Simulation summary

Within r2SCAN, HfO2 (space group P42/nmc) is found to have an entropy at 298.15 K of 60.63 J/(mol K). Experiment gives HfO2 (monoclinic, P21/c) a standard entropy of 59.4 J/(mol K) (298 K). Within PBEsol, CuPd (space group P$\bar{6}$m2, no. 187) is found to have an entropy at 298.15 K of 69.44 J/(mol K).